1. cadmium hexacyanoruthenate(II) (Cd₂Ru(CN)₆) [P3̄1m]: r2SCAN electron–LO-phonon coupling constant αe 2.51, binding energy of the electron polaron 85 meV, m*_pol (electron) 1.3 m₀, αh 3.67, polaron binding energy Ep (holes) 126 meV, m_pol (holes) 3.8 m₀